Computed values

crystal & space group & theory & remark & result \\
\hline
Na$_8$Ag$_6$Ni$_2$O$_9$ & P-3, No. 147 & PBE+U & another spin order may be lower & magnetic moment 4.03 μB per formula unit \\
Rb$_2$Te$_2$ & P-62m, No. 189 & r2SCAN+rVV10 & - & total moment μ$_{tot}$ 0.00 μB per formula unit \\
BiGe$_4$Te$_5$ & R-3m, No. 166 & r²SCAN & - & magnetic moment 0.00 μB/formula unit \\
K3VO4 & I-42m & r2SCAN+rVV10 & - & magnetic moment 0.00 μB/formula unit \\
KNa$_8$V$_3$O$_3$S$_9$ & Cc, No. 9 & PBEsol & - & magnetic moment per formula unit 0.00 μB \\
Co3Ni4ZnGa4 & P4/mmm & r²SCAN & the magnetic order is undecided & total magnetic moment per formula unit 5.30 μB \\
MnFe$_3$Ga & P2$_1$/m, No. 11 & r²SCAN & - & net moment per formula unit 11.12 μB \\
zirconium nitride fluoride & P2$_1$/c, No. 14 & HSE06 & - & total spin moment per formula unit 0.00 μB \\